Simulation summary

crystal  symmetry  theory  result
MgMo3Te4  P-1  DFT (r2SCAN)  unit cell volume 405.0 Å³; number of atoms in the cell 16
ordered GeTe0.75S0.25  #160  DFT-PBE  unit cell volume (hexagonal axes, 24 atoms) 640.3 Å³
Li3NbO4  P-3m1  DFT-PBEsol  unit cell volume 188.5 Å³; number of formula units Z 2; volume per atom 11.78 Å³
PbSnAs2  P3m1  DFT (r2SCAN)  unit cell volume 120.3 Å³; number of formula units Z 1
SnNi3  #139  SOGGA  unit cell volume (Z = 2) 98.62 Å³; volume per atom 12.33 Å³
Sn2CdBi2  I4/mmm  DFT (LDA)  unit cell volume (Z = 2) 288.4 Å³
HfNiGeSi  P4/nmm  DFT-PBEsol  unit cell volume 120.8 Å³; number of formula units Z 2
PtRhFe2  #47  DFT (r2SCAN)  unit cell volume (4 atoms) 54.12 Å³
ordered W0.75Mo0.25  #221  DFT-PBEsol  unit cell volume (4 atoms) 63.46 Å³; volume per atom 15.87 Å³
Ni9U2Ho  #166  DFT (r2SCAN)  unit cell volume (hexagonal axes, Z = 3) 493.2 Å³
Sc4YN5  I4/m  DFT (r2SCAN)  unit cell volume 242.8 Å³; number of atoms in the cell 20
Ag2HgSiS2Se2  Fmm2  DFT-PBEsol  unit cell volume (Z = 4) 747.3 Å³; volume per atom 23.35 Å³
ScPrSb  #139  PET-OMat-S (machine-learned potential)  unit cell volume (12 atoms) 335.8 Å³
tetragonal CsAuCl3 perovskite  I4/mmm  PET-OMAD-S+D3(BJ) (machine-learned potential)  unit cell volume (Z = 4) 537.3 Å³
Cs3H2I  P-3m1  MACE-MPA-0 (machine-learned potential)  unit cell volume 240.1 Å³; number of formula units Z 1
V4LiOF11  #1  r2SCAN+U  unit cell volume 202.0 Å³; number of formula units Z 1